Calculated properties

## amorphous 69.4HfO₂–15.6La₂O₃–15SiO₂ (mol%)
r2SCAN+rVV10 results
remark: a learned potential made the glass
vibrational contribution to the entropy at room temperature: 2.55 k_B per atom
energy of zero-point motion: 67.6 meV per atom

## Ca2LaMn2O7 [I4/mmm]
r2SCAN+U results
convex hull distance ΔE_hull: 13 meV per atom
total density of states (TDOS) at EF: 0.07 per eV per atom
unrenormalised electronic heat capacity coefficient: 1.8 mJ/(mol K²)
crystal density: 5.16 g/cm3

## AuSe₄Sn₂ [Cc]
r2SCAN+rVV10 results
convex hull distance ΔE_hull: 91 meV per atom
E_coh: 3.37 eV atom⁻¹
total density of states (TDOS) at EF: 0.24 per eV per atom
unrenormalised electronic heat capacity coefficient: 3.99 mJ/(mol K²)
crystal density: 6.96 g/cm3
DFT+SOC formation energy: -0.279 eV atom⁻¹

## Se₄V₂Zn [C2/m], +1% isotropic strain within the (001) plane
PBEsol+DMFT results
electronic specific heat coefficient Cel/T: 26.103 mJ/(mol K²)